First-principles data

- Ga₇BAs₈ (#6): GFN1-xTB (tight binding) cell volume V 358.3 Å³, number of atoms in the cell 16, volume per atom 22.39 Å³
- RbPb2F5 (I4/mcm): r2SCAN+rVV10 cell volume V 586.2 Å³, number of atoms in the cell 32
- In₂BiO₅ (#15): r²SCAN cell volume V 452.5 Å³, number of atoms in the cell 32
- PdSnCd₂Li₄ (#123): MACE-MPA-0 (machine-learned potential) cell volume V (8 atoms) 138.2 Å³
- Ba2Pt2Pd2P3 (I-4m2): r²SCAN cell volume V 366.1 Å³, number of atoms in the cell 18, volume per atom 20.34 Å³
- Sr₃PbS₄ (#123): PBEsol cell volume V 211.8 Å³, number of formula units Z 1
- CdGeN2 (R-3m): PET-OMAD-S (machine-learned potential) cell volume V (hexagonal axes) 131.2 Å³, number of atoms in the cell 12
- Na2ZrTeO6 (R-3): PBEsol cell volume V (hexagonal axes, Z = 3) 359.1 Å³, volume per atom 11.97 Å³
- HfZrO4 (I-4m2): PBE cell volume V (12 atoms) 173.2 Å³, volume per atom 14.43 Å³
- CuInSiGeO6 (R3): SG4 cell volume V (hexagonal axes, 30 atoms) 283.9 Å³, volume per atom 9.462 Å³
- PdIr (#123): PET-OMat-S (machine-learned potential) cell volume V (Z = 1) 29.55 Å³
- Cd₂HgS₂Se (#160): HISS+SOC cell volume V (hexagonal axes, Z = 3) 471.4 Å³
- Ni₂NbHf (#123): SevenNet-l3i5 (machine-learned potential) cell volume V (4 atoms) 61.93 Å³
- Fe₂MgAsO₄ (#15): r2SCAN+U cell volume V 359.0 Å³, number of atoms in the cell 32, volume per atom 11.22 Å³
- Mn3Fe2RuAs3 (Amm2): SevenNet-l3i5 (machine-learned potential) cell volume V 244.4 Å³, number of atoms in the cell 18
- Bi₂Sn₂Po₅ (#164): r2SCAN+rVV10 cell volume V (9 atoms) 319.5 Å³, volume per atom 35.50 Å³
- GaInO₃ (#167): MACE-MPA-0 (machine-learned potential) cell volume V (hexagonal axes, Z = 6) 335.9 Å³
- Cd4SnSe5 (Imm2): BEEF-vdW cell volume V (Z = 2) 646.1 Å³
- Ho(CH₃ON)₂(HCO₂)₃ (#5): r²SCAN cell volume V (Z = 2) 487.5 Å³
- CdHgZn2S4 (I-4): PBEsol cell volume V (16 atoms) 351.3 Å³
- Al₈Ni₄Co₂RuIr (#42): PET-OMat-S (machine-learned potential) cell volume V 793.8 Å³, number of formula units Z 4, volume per atom 12.40 Å³
- VF₄ (vanadium tetrafluoride) (#14): r2SCAN+rVV10 cell volume V (Z = 2) 119.9 Å³, volume per atom 11.99 Å³
- InPd₅As (#123): PBE cell volume V 116.3 Å³, number of formula units Z 1, volume per atom 16.61 Å³
- TaLa₂MgO₆ (#148): r²SCAN cell volume V (hexagonal axes) 380.6 Å³, number of formula units Z 3
- ZrMg3 (Pm-3m): LDA cell volume V 82.97 Å³, number of formula units Z 1
- monoclinic rubidium molybdate: r²SCAN cell volume V (28 atoms) 567.0 Å³
- wurtzite beryllium sulfide: r²SCAN cell volume V 57.84 Å³, number of formula units Z 2
- La4Sb3O4 (Amm2): r2SCAN+rVV10 cell volume V 512.2 Å³, number of atoms in the cell 22
- VCdNaO₄ (#63): r²SCAN cell volume V (Z = 4) 374.1 Å³
- WCrCuS₄ (#10): PBE cell volume V (7 atoms) 135.2 Å³
- KHF₂ (potassium hydrogen difluoride) (#194): r²SCAN cell volume V (8 atoms) 135.9 Å³, volume per atom 16.99 Å³
- Zn₃MgHg₂Se₆ (#1): MACE-MPA-0 (machine-learned potential) cell volume V (Z = 1) 317.8 Å³